First-principles data

r²SCAN gives CaRh3ZnSi (space group #187) a reflectance (450 nm) of 51 %, a reflectance (550 nm) of 64 %, a reflectance (633 nm) of 63 % and a reflectance (650 nm) of 63 %.
r²SCAN gives URu2Si2 (space group #139) a reflectance (450 nm) of 48 %, a reflectance (550 nm) of 53 %, a reflectance (633 nm) of 49 % and a reflectance (650 nm) of 49 %.